Computed values

LaAl2Si2 (P-3m1) by PET-OMAD-S (machine-learned potential) -> formation energy -0.40 eV/atom
LaH<sub>2</sub>I (P-3m1) by DFT (LDA) -> formation energy -1.18 eV/atom
AmBrCl2 (Pm) by r2SCAN+rVV10 -> formation energy -2.21 eV/atom
half-Heusler CoHfSb by rVV10 -> formation energy -0.59 eV/atom
SiGe<sub>11</sub> (C222) by DFT-r2SCAN -> formation energy 0.00 eV/atom
lithium barium plutonium sulfide (LiBaPuS<sub>3</sub>) (Cmcm) by DFT-r2SCAN -> formation energy -2.12 eV/atom
strontium osmium oxide (Sr<sub>2</sub>OsO<sub>3</sub>) (Immm) by DFT-r2SCAN -> formation energy -2.14 eV/atom
TiBiSbO<sub>6</sub> (P312) by r2SCAN+rVV10 -> formation energy -2.15 eV/atom
titanium bromide (TiBr<sub>2</sub>) (P-3m1) by DFT-PBEsol (remark: it relaxed far from the starting structure) -> formation energy -1.10 eV/atom [measured: formation enthalpy -96.9 kcal/mol (298 K)]
Mn2Al3Si3O11(OH)3 (P21/m) by DFT-PBE -> formation energy -2.29 eV/atom
CuNb<sub>2</sub>CS<sub>2</sub> (P3m1) by LAK -> formation energy -0.82 eV/atom
samarium niobium boride (SmNbB<sub>4</sub>) (Cmmm) by DFT-r2SCAN -> formation energy -0.64 eV/atom
B7N4P3 (I-4m2) by PET-MAD-S 1.6 (machine-learned potential) -> formation energy -0.56 eV/atom
AgTl<sub>2</sub>Br<sub>2</sub>Cl (Cmc2<sub>1</sub>) by r2SCAN+rVV10 -> formation energy -0.81 eV/atom
Ba2H2O2BrCl (P3m1), 2 + 2 superlattice by DFT-HSE06 -> formation energy -2.21 eV/atom
intermetallic CoCu<sub>15</sub> (P-6m2) by DFT-PBEsol -> formation energy 0.06 eV/atom
PtNi3S6 (R-3), R-3 order with 12% unlike pairs by DFT-r2SCAN -> formation energy -0.37 eV/atom
copper tin oxide (CuSnO<sub>3</sub>) (R-3) by DFT-PBEsol -> formation energy -1.16 eV/atom
sodium thallium iridium fluoride (NaTlIrF<sub>6</sub>) (P-31c) by DFT-r2SCAN -> formation energy -2.10 eV/atom
intermetallic Sr<sub>2</sub>IrZn<sub>3</sub> (Fmmm) by DFT-r2SCAN -> formation energy -0.27 eV/atom
gadolinium cobalt boride (GdCo<sub>4</sub>B) (P6/mmm) by DFT-r2SCAN -> formation energy -0.20 eV/atom
Sc4Ir2Ga (R-3m) by DFT-r2SCAN -> formation energy -0.87 eV/atom
intermetallic CaCuAg (Imma) by vdW-DF3-opt1 (remark: doubtful: it includes the strain energy of another functional's geometry) -> formation energy -0.19 eV/atom
calcium chromium silicide (CaCrSi) (P4/nmm) by DFT-r2SCAN -> formation energy -0.35 eV/atom
intermetallic BaZnAl<sub>3</sub> (I4mm) by DFT-HSE06 -> formation energy -0.28 eV/atom
BiTeSe (C2/m) by DFT-HSE06 (remark: doubtful: it includes the strain energy of another functional's geometry) -> formation energy -0.25 eV/atom
indium chloride (In<sub>5</sub>Cl<sub>9</sub>) (R-3c) by r2SCAN+rVV10 -> formation energy -1.26 eV/atom
FeOHBr (C2/m) by r2SCAN+U+rVV10 -> formation energy -1.14 eV/atom
francium tin bromide (Fr<sub>3</sub>Sn<sub>2</sub>Br<sub>7</sub>) (I4/mmm) by r2SCAN+rVV10 -> formation energy -1.44 eV/atom
cubic UCs2Br6 (Fm-3m, no. 225) by r2SCAN+U -> formation energy -1.91 eV/atom
intermetallic TiRh<sub>3</sub>Ga<sub>2</sub> (P4/mmm) by DFT-r2SCAN -> formation energy -0.79 eV/atom
scandium thallium indium sulfide (Sc<sub>6</sub>Tl<sub>2</sub>InS<sub>3</sub>) (C2/m) by DFT-r2SCAN -> formation energy -1.31 eV/atom